Formula & Symmetry & Case & Theory & Result & experimental value \\
\hline
6H-ZnS & P63mc & Fe on Zn's site, site 2b at 1/3 2/3 0.83 & HSE06 & donor level (1+/0) above Ev 0.61 eV; donor level (1+/0) below Ec 2.78 eV; acceptor level (0/1-) above Ev 3.23 eV; acceptor level (0/1-) below Ec 0.16 eV & ZnS (phase not stated): defect level above the valence band = 1.75 eV (for Fe, single donor (0/+)), defect level above the valence band = 2.01 eV (for Fe, donor (0/+), substitutional on cation site) \\
GaLa2Ni4Sb3 & No. 115 & - & r2SCAN & D(EF) 0.47 per eV per atom & - \\
SnxMo1−xS2 (x = 0.762) & No. 164 & random solid solution & r2SCAN+rVV10 & ΔE_mix 35.3 meV/atom; regular solution parameter Ω 0.583 eV per shared site; net spin moment ms 0.03 μ_B/atom; calculated density 4.39 g/cm³; volume in excess of the Vegard's law prediction 2.6 % & - \\
Al2Cu2GaSr & No. 63 & - & r2SCAN & imaginary part of the interband dielectric function at 3 eV 18; imaginary part of the interband dielectric function at 5 eV 5.3 & - \\
CdAlSbSe & Pmn21 & (010) surface & r2SCAN+rVV10 & surface energy σ 0.40 J m-2 & - \\
monocarboaluminate (Ca4Al2(CO3)(OH)12·5H2O) & - & - & r2SCAN and r2SCAN+rVV10 & largest ωLO among the polar modes 3837 cm⁻¹ & - \\
B-O5Ta2 & - & substitutional Ru impurity at the Ta site (Ru_Ta) & HSE06 & ZPL (e⁻ capture at q = 0) 2.42 eV; structural relaxation energy after a defect of charge 0 captures an electron 0.79 eV; avg. phonon energy (e⁻ capture at q = 0) 90 meV; lower bound on the Huang–Rhys factor S for electron capture in charge state 0 8.7; classical ΔEb for nonradiative electron capture at charge 0 0.85 eV; peak photon energy emitted if electron capture by the 0 charge state is radiative 1.63 eV & - \\
O8PtZn6 & No. 225 & - & HSE06 & atomic volume 10.5 A^3/atom & - \\